DFT results

DFT (r2SCAN) run on Au₂BaSn₂ (P4/nmm), (001) surface, Ba-terminated, with Sn beneath and, on the other side, Au-terminated, with 2 Sn beneath finished: surface energy averaged over both terminations = 0.84 J m⁻², azimuthally averaged mean surface stress (tensile > 0) = -0.3 N/m
DFT (r2SCAN) run on Ca₄O₆Pt (R3̄c), (101̄1) surface, Ca-terminated, with O beneath and, on the other side, O-terminated, with 2 Ca beneath finished: surface energy averaged over both terminations = 1.32 J m⁻², filled surface-state position with respect to the VB maximum = 0.32 eV, energy separation of unfilled surface states below the conduction-band bottom = 1.48 eV, azimuthally averaged mean surface stress (tensile > 0) = 0.7 N/m
DFT (r2SCAN) run on YAu2Ga (P63/mmc), (10-10) surface, ending in YAu2 over YAu2 and, on the other side, ending in 2 Ga over YAu2 finished: surface energy averaged over both terminations = 1.19 J m⁻², azimuthally averaged mean surface stress (tensile > 0) = 1.3 N/m
DFT (r2SCAN) run on PuRh₂Si₂ (I4/mmm), (101) surface, Pu-terminated, with Rh beneath and, on the other side, Rh-terminated, with Si beneath finished: surface energy averaged over both terminations = 1.98 J m⁻², azimuthally averaged mean surface stress (tensile > 0) = 1.1 N/m
DFT (r2SCAN) run on Y2FeCoSi2 (P-4m2), (103) surface, ending in Si over Y, Fe (out of YFe) and Si and, on the other side, ending in Si over Y (out of YFe), Co and Si finished: surface energy averaged over both terminations = 1.42 J m⁻², azimuthally averaged mean surface stress (tensile > 0) = 0.6 N/m
DFT (r2SCAN) run on AlC₂GeTa₄ (P6̄m2), (101̄0) surface, terminated by Al (out of Ta₂Al), with 2 Ta (out of Ta₂Ge) and 2 C beneath and, on the other side, terminated by Ge (out of Ta₂Ge), with 2 Ta (out of Ta₂Al) and 2 C beneath finished: surface energy averaged over both terminations = 2.07 J m⁻², azimuthally averaged mean surface stress (tensile > 0) = 2.5 N/m
DFT (r2SCAN) run on V7Al45 (C2/m), (20-1) surface, ending in Al over Al and Al and, on the other side, ending in 4 Al over V finished: surface energy averaged over both terminations = 1.40 J m⁻², azimuthally averaged mean surface stress (tensile > 0) = 2.1 N/m
DFT (r2SCAN) run on Cu₃MnS₄ (I4̄2m), (101) surface, S-terminated, with Cu, S and Mn beneath and, on the other side, Cu-terminated, with S, Cu, S and Mn beneath finished: surface energy averaged over both terminations = 0.58 J m⁻², azimuthally averaged mean surface stress (tensile > 0) = 0.1 N/m
DFT (r2SCAN) run on antiperovskite Mn3PtN (Pm-3m), (100) surface, ending in Mn2N over MnPt and, on the other side, ending in MnPt over Mn2N finished: surface energy averaged over both terminations = 1.71 J m⁻², azimuthally averaged mean surface stress (tensile > 0) = 2.4 N/m
DFT (r2SCAN) run on AuMg₄Sr (Pmma), (100) surface, Mg-terminated, with Mg and Mg beneath and, on the other side, SrMgAu-terminated, with Mg beneath finished: surface energy averaged over both terminations = 0.84 J m⁻², azimuthally averaged mean surface stress (tensile > 0) = 0.4 N/m
DFT (r2SCAN) run on Ca2Pt2Ga3Sn (Cm), (001) surface, ending in half a plane of Ga over Pt and, on the other side, ending in half a plane of Ga over Sn finished: surface energy averaged over both terminations = 1.04 J m⁻², azimuthally averaged mean surface stress (tensile > 0) = 1.1 N/m
DFT (r2SCAN) run on InLa₂Ni₂ (P4/mbm), (110) surface, La-terminated, with 2 In beneath and, on the other side, Ni-terminated, with La₂Ni₂ beneath finished: surface energy averaged over both terminations = 1.02 J m⁻², azimuthally averaged mean surface stress (tensile > 0) = 0.9 N/m